compound	space group	system	theory	result
K3BiCl6	P21/c	-	r2SCAN+rVV10 shifted to the HSE06 gap	RI (long-wavelength limit) 1.76; optical dielectric constant 3.09; n at 589 nm 1.80; static electronic birefringence 0.007; birefringence value (Δn) at λ = 589 nm 0.008; Abbe number (νd) 25
In7Pd2Sc	I4/mmm, tetragonal	-	DFT (r2SCAN)	Sc-site Vzz -0.63 ×10²¹ V/m²; EFG asymmetry (Sc) 0.00; abs(CQ) for Sc 3.35 MHz; highest Sc NQR frequency 0.718 MHz; Pd-site Vzz -1.23 ×10²¹ V/m²; EFG asymmetry (Pd) 0.00
AlZnPdTi	F-43m, cubic	-	DFT (PBEsol)	volume per atom 14.6 Å³/atom
Tb4Se5	I4/m, tetragonal	-	DFT (r2SCAN)	crystallographic density Dx 7.24 g/cm^3; energy above the convex hull of competing phases 8 meV atom⁻¹; D(EF) 0.33 per eV per atom
Al4N3P	P3m1, trigonal	keeping the Ga4N3P lattice	DFT (r2SCAN)	softest optical mode frequency at q = 0 (negative if unstable) 116.9 cm-1
YScO3	Pnma	-	DFT (r2SCAN)	dω_max/dP 4.9 cm-1/GPa; mode gamma of the highest-energy phonon 1.29; smallest Gruneisen parameter of phonon modes at 50 cm-1 and above 0.0; volumetric elastic modulus 176 GPa
CaBa2Sb2	Ibam, orthorhombic	-	r2SCAN+rVV10	average Bader charge of Ba 1.31 e; average Bader charge of Ca 1.33 e; average Bader charge of Sb -1.98 e
FeSbS	P21/c	at 600 K	DFT (r2SCAN)	κL along a 8.2 W m⁻¹ K⁻¹; LTC along the b-axis 7.2 W m⁻¹ K⁻¹; lattice thermal conductivity along the c axis 8.3 W m⁻¹ K⁻¹
Cd2K3CsH8	P-3m1, trigonal	-	DFT (r2SCAN)	average electron effective mass 0.96 mₑ
MnGdCsO3	Cmcm, orthorhombic	-	r2SCAN+U	number of 5p electrons per cesium atom in filled states 5.9; occupied Cs 5p band center relative to the valence band maximum -8.94 eV; number of 5d electrons per gadolinium atom in filled states 1.3; occupied Gd 5d band center relative to the valence band maximum -3.53 eV; number of 4f electrons per gadolinium atom in filled states 7.1; occupied Gd 4f band center relative to the valence band maximum -3.39 eV
Ir2Sc2B	P4/mbm, tetragonal	-	DFT (r2SCAN)	formation enthalpy -0.74 eV per atom
RuLaGe2	Pnma, orthorhombic	-	DFT (r2SCAN)	5d-projected local density of states at the Fermi level per eV per lanthanum atom 0.43; 4f-projected local density of states at the Fermi level per eV per lanthanum atom 0.086; 4d-projected local density of states at the Fermi level per eV per ruthenium atom 0.76; 4s-projected local density of states at the Fermi level per eV per germanium atom 0.027; 4p-projected local density of states at the Fermi level per eV per germanium atom 0.24